* Ta6MoFe in I4/mmm: r²SCAN+SOC magnetic anisotropy constant 0.28 MJ/m³
* Co2 Fe1 in C2/m: r²SCAN+SOC magnetic anisotropy constant 0.17 MJ/m³, magnetic anisotropy energy 0.012 meV per magnetic atom, magnetic hardness parameter 0.20, bound on the energy product 307 kJ/m³, spin magnetisation 2.29 T
* CrRu3 in Imm2: r²SCAN+SOC magnetic anisotropy constant 0.43 MJ/m³, magnetic anisotropy energy 0.14 meV per magnetic atom
* B3 Mn1 Ti1 in Cmcm: r²SCAN+SOC magnetic anisotropy constant 0.45 MJ/m³, magnetic anisotropy energy 0.12 meV per magnetic atom